With r2SCAN, we obtain for BiTlBa2 (space group Amm2) a density ρ of 6.85 g/cm³, a formation energy ΔEcp relative to the most competing phases of 95 meV per atom, a cohesive energy of 2.94 eV atom⁻¹ and a DOS at EF of 0.46 per eV per atom. With r²SCAN+D4, we obtain for P3N3Cl6 (space group R32) a principal component of the electric field gradient at the chlorine nucleus of 28.86 10²¹ V/m², an EFG asymmetry parameter η at Cl of 0.00, a ³⁵Cl NQR frequency of 28.51 MHz and a CQ(³⁵Cl) of 57.02 MHz.